Computed values

Formula  Symmetry  Method  c_V(298 K) [J/g·K]
monoclinic Ca6SeS5  C2/m, monoclinic  DFT-r2SCAN  0.578
Cu2MgF6  Pnnm  DFT-r2SCAN  0.709
pseudobrookite Fe2TiO5  -  r2SCAN+U  0.630
tetragonal MgHgCd2S4  I-42m, tetragonal  r2SCAN+rVV10  0.316
orthorhombic Mg30MnFeO32  Pmmm, orthorhombic  r2SCAN+U  0.876
tetragonal KNa2BN2  I4/mmm, tetragonal  DFT-r2SCAN  0.946
monoclinic K2C2O4·H2O  C2/c, monoclinic  DFT-r2SCAN  0.906
tetragonal Cs2HgO2  I4/mmm, tetragonal  r2SCAN+rVV10  0.228